Calculated properties

r2SCAN + SOC predicts that TlMoO2F3 (space group Imma) has a valence-band spin splitting of 0.00 meV, a linear spin-splitting coefficient for holes of 0.00 eV Å, a conduction-band spin splitting of 0.00 meV and a conduction-band spin-splitting constant α of 0.00 eV Å.